{"compound": "Ru2MgTb3", "space_group": "No. 123", "method": "r2SCAN", "conventional cell volume [Å³]": 135.5, "number of atoms in the cell": 6}